Simulation summary

We ran HSE06 on MoMnTlO6 (space group P312) and found that its max abs(m) in Mn atomic spheres is 2.73 μB.
When CuCrP2O8 (space group P21/m) is calculated with HSE06, the max abs(m) in Cr atomic spheres is 2.30 μB, the max abs(m) in Cu atomic spheres is 1.06 μB and the max abs(m) in O atomic spheres is 0.12 μB.
When MnAgK2Br6 (space group P21/c) is calculated with HSE06, the max abs(m) in Mn atomic spheres is 4.31 μB and the max abs(m) in Ag atomic spheres is 0.16 μB.
When Mn4P3O12 (space group P-1) is calculated with HSE06, the max abs(m) in Mn atomic spheres is 4.15 μB.
We ran HSE06 on PdK2Br5 (space group I4mm) and found that its max abs(m) in Pd atomic spheres is 0.41 μB and its max abs(m) in Br atomic spheres is 0.25 μB.
We ran HSE06 on Ba2SrSbO6 (space group R-3) and found that its max abs(m) in O atomic spheres is 0.17 μB.
When NiSbP2O8 (space group P21/m) is calculated with HSE06, the max abs(m) in Ni atomic spheres is 1.73 μB, the max abs(m) in Sb atomic spheres is 0.14 μB and the max abs(m) in O atomic spheres is 0.11 μB.
When CeNaP4O12 (space group P21/c) is calculated with HSE06, the max abs(m) in Ce atomic spheres is 0.95 μB.
We ran HSE06 on VP4O12 (space group C2/c) and found that its max abs(m) in V atomic spheres is 0.81 μB.
When NaOsF8 (space group P4/nmm) is calculated with HSE06, the max abs(m) in Os atomic spheres is 0.51 μB.
We ran HSE06 on CrSbI6 (space group C2) and found that its max abs(m) in Cr atomic spheres is 3.17 μB.
We ran HSE06 on VCs3F6 (space group P21/c) and found that its max abs(m) in V atomic spheres is 1.55 μB.